Calculated properties

When Li2ScGaS4 (I-4) is calculated with GGA-PBEsol, the formation energy is -1.31 eV per atom. When Hg3SnTe3S (Cm) is calculated with GGA-PBEsol, the formation energy is -0.13 eV per atom. We ran r²SCAN on AgRh$_{4}$Sc$_{5}$ (P4/mmm) and found that its formation energy is -0.91 eV per atom. When Pb₃SnSeTe₂S (Fmm2, no. 42) is calculated with HSE, the formation energy is -0.45 eV per atom. We ran GGA-PBEsol on Al$_{4}$GaN$_{2}$P$_{3}$ (R3m) and found that its formation energy is -0.52 eV per atom. We ran r²SCAN+rVV10 on Ba$_{2}$P$_{2}$S$_{6}$ (P2$_{1}$/c) and found that its formation energy is -1.40 eV per atom. We ran r²SCAN on Li$_{4}$MgO$_{6}$Se (C2) and found that its formation energy is -1.94 eV per atom. We ran r²SCAN+U on O$_{12}$V$_{2}$Y$_{5}$ (C2/m) and found that its formation energy is -3.51 eV per atom. When BiIrO$_{6}$Rh (P4$_{2}$nm) is calculated with r²SCAN, the formation energy is -0.93 eV per atom. When AlMg$_{3}$Rh$_{4}$Y$_{16}$ (R3m) is calculated with r²SCAN, the formation energy is -0.43 eV per atom. We ran HSE06+D3 on 3R-GaSe and found that its formation energy is -0.67 eV per atom. Experimentally, GaSe (phase not stated) has a formation enthalpy of -38.5 kcal/mol (298 K). We ran r²SCAN on Cu$_{2}$FePd$_{6}$ (Fmmm) and found that its formation energy is -0.14 eV per atom.